Simulation summary

Al7BN8 [Cm]
functional: r2SCAN
remark: signs depend on the cell's orientation
e11: -1.39 C/m2
e12: 0.44 C/m2
e13: 0.49 C/m2
e15: 0.02 C/m2
e24: 0.39 C/m2
e26: 0.05 C/m2

Ba3Lu4O9 (barium lutetium oxide) [R32]
functional: r2SCAN
remark: signs depend on the cell's orientation
e11: 0.08 C/m2
e14: -0.19 C/m2

SiO2 [C222]
functional: r2SCAN
remark: signs depend on the cell's orientation
e14: 0.00 C/m2
e25: -0.02 C/m2
e36: 0.00 C/m2